Calculated properties

formula; symmetry; theory; temperature coefficient of resistivity at 300 K [% per K]; resistivity ρ at T = 77 K [micro-ohm cm]; 8 nm wire resistivity at 300 K along the best of three axes [micro-ohm cm]; current-weighted carrier mean free path ℓ (300 K) [nm]; transport relaxation time τtr (Drude model, 300 K) [fs]; electronic thermal conductivity from the Wiedemann–Franz law at 300 K [W/(m·K)]
Nb10Ge7; P-31m, trigonal; DFT-r2SCAN; 0.36; 13; 100; 2.9; 7.6; 8.6
C15 Pd2Ca; Fd-3m, cubic; DFT-r2SCAN; 0.35; 4.1; 42; 8.8; 16; 36
Pd5Ca4P5; Cmcm, orthorhombic; DFT-PBEsol; 0.37; 7.1; 42; 5.8; 11; 15
spinel Rh2CuSe4; -; DFT-r2SCAN; 0.36; 38; 240; 1.5; 5.9; 3.4
V3GeC; Cmcm; DFT-r2SCAN; 0.41; 5.2; 37; 3.1; 9.9; 14
GaIrTa; P-62m, hexagonal; DFT-r2SCAN; 0.35; 11; 47; 4.3; 7.2; 11
Ca4PtGa3; Pmm2; DFT-r2SCAN; 0.35; 8.9; 39; 5.1; 9.2; 16
WTi; Amm2, orthorhombic; DFT-r2SCAN; 0.37; 3.9; 30; 4.3; 8.6; 26
Zr8C5N3; R-3m; DFT-r2SCAN; 0.48; 0.86; 32; 9.9; 11; 52
TaGa2Al; I-4m2; PBEsol+SOC; 0.38; 4.1; 100; 28; 43; 23
Co2HfSi2; I4/mmm, tetragonal; PBEsol+SOC; 0.39; 1.8; 16; 10; 19; 56
Pd3RhZr8; P4/mmm, tetragonal; DFT-r2SCAN; 0.35; 6.2; 40; 5.3; 9.4; 22